formula & symmetry & method & result \\
\hline
La6As3SeS2 & C2/m & r²SCAN+rVV10 & unit cell volume 667.7 Å³; number of formula units Z 2 \\
MgCdPb2O4 & I4mm & rVV10 & unit-cell volume 876.7 Å³; number of formula units Z 6; volume per atom 18.27 Å³ \\
orthorhombic MnFe$_3$Co$_2$Ni$_2$ & Amm2, No. 38 & MEAM (force field) & cell volume (16 atoms) 183.7 Å³ \\
orthorhombic CsFeCu$_3$As$_2$ & Pnma, No. 62 & r²SCAN+rVV10 & cell volume 538.4 Å³; number of formula units Z 4 \\
orthorhombic Ta$_{11}$TcGe$_{24}$ & C222, No. 21 & r2SCAN & unit cell volume 1146 Å³; number of atoms in the cell 72 \\
orthorhombic ZrV$_2$C$_2$ & Immm, No. 71 & PBEsol & volume of the unit cell 120.6 Å³; number of atoms in the cell 10 \\
triclinic K$_{15}$Al$_{17}$Se$_{32}$ & P1, No. 1 & r2SCAN & unit cell volume (64 atoms) 1684 Å³; volume per atom 26.32 Å³ \\
tetragonal Li$_2$CoF$_6$ & P4$_2$/mnm, No. 136 & r2SCAN & cell volume V (18 atoms) 177.8 Å³ \\